MACE-MPA-0 (machine-learned potential) run on ZrMnSb [P4/nmm] (remark: doubtful: it relaxed to a cell whose proportions differ from the given one's by over 8%) finished: enthalpy of formation = -0.41 eV atom⁻¹
r2SCAN run on CuAgSn6 [R-3] finished: enthalpy of formation = 0.17 eV atom⁻¹
r2SCAN run on Ta3NbW4 [Pmmm] finished: enthalpy of formation = -0.08 eV atom⁻¹
r2SCAN run on Eu3Cu2Se4 [Pnnm] finished: enthalpy of formation = -1.50 eV atom⁻¹
r2SCAN run on V3Ni2N [P4132] finished: enthalpy of formation = -0.61 eV atom⁻¹
r2SCAN run on Mg2SiO4 [Pbam] finished: enthalpy of formation = -2.91 eV atom⁻¹; vs experimental value: Mg2SiO4 (forsterite, Pnma): formation enthalpy -2173 kJ/mol (298.15 K)
r2SCAN+rVV10 run on CsNa2GdBr6 [R3] finished: enthalpy of formation = -1.96 eV atom⁻¹
r2SCAN+rVV10 run on Cr3B4 [Immm] finished: enthalpy of formation = -0.38 eV atom⁻¹; vs experimental value: formation enthalpy -281.2 kJ/mol (orthorhombic, 298 K)
r2SCAN+U run on NiTi5Nb18O36 [P3] finished: enthalpy of formation = -2.75 eV atom⁻¹
PBEsol run on Sc2Mn4SiGeC2 [Amm2] finished: enthalpy of formation = -0.48 eV atom⁻¹
PBEsol run on Co2PtNi3 [Amm2] finished: enthalpy of formation = -0.01 eV atom⁻¹
SCAN run on Ca3IrO6 [Fm-3m] finished: enthalpy of formation = -2.17 eV atom⁻¹
r2SCAN run on Co5Ir4 [I4/mmm] finished: enthalpy of formation = 0.07 eV atom⁻¹
r2SCAN run on Sr2Pd6GeBi [C2/m] finished: enthalpy of formation = -0.57 eV atom⁻¹
r2SCAN run on GdInF6 [Fm-3m] finished: enthalpy of formation = -3.54 eV atom⁻¹
r2SCAN run on LiTa3Ir3AlSn2 [Imm2] finished: enthalpy of formation = -0.67 eV atom⁻¹
r2SCAN+rVV10 run on Cs2BaHgSb2 [Pmc21] finished: enthalpy of formation = -0.75 eV atom⁻¹
r2SCAN run on LiZnInF6 [P42nm] finished: enthalpy of formation = -2.83 eV atom⁻¹
r2SCAN-L run on Ge2Si [I4/mmm], initial structure: I4/mmm finished: enthalpy of formation = 0.55 eV atom⁻¹
mBEEF run on LiZrPdIn [P-43m] finished: enthalpy of formation = -0.60 eV atom⁻¹
r2SCAN run on Mn2CoGa3 [P4/mmm] finished: enthalpy of formation = -0.20 eV atom⁻¹
HSE06 run on ordered ZnSn0.25Ge0.75N2 [P1] finished: enthalpy of formation = -0.18 eV atom⁻¹
r2SCAN+rVV10 run on TlSn2Te3 [P-3m1] finished: enthalpy of formation = -0.30 eV atom⁻¹
r2SCAN run on YTi2Pd9 [P4/mmm] finished: enthalpy of formation = -0.74 eV atom⁻¹